Q: What does r2SCAN give for Li7Pt2 (space group P-3m1)?
A: The mass density is 5.75 g/cm3, the energy relative to competing phases is 14 meV per atom, the cohesive energy (E<sub>coh</sub>) is 2.87 eV atom⁻¹ and the DOS(E<sub>F</sub>) is 0.21 per eV per atom.

Q: What does PBE give for Cs1 Sb1 Sr1 (space group P4/nmm, no. 129)?
A: The energy relative to competing phases is -73 meV per atom.

Task: estimate the PBEsol result for C1 In1 Ti2 (space group P6<sub>3</sub>/mmc, no. 194).
Answer: room-temperature resistivity 11.5 μΩ cm
In experiments on it, the resistivity is 20 μΩ cm (300 K).

Q: What does optB88-vdW give for a two-dimensional crystal of ordered Hf<sub>0.5</sub>Zr<sub>0.5</sub>SeTe (space group P2/m, no. 10) (2 layers)?
A: The energy of cleavage is 0.37 J m-2.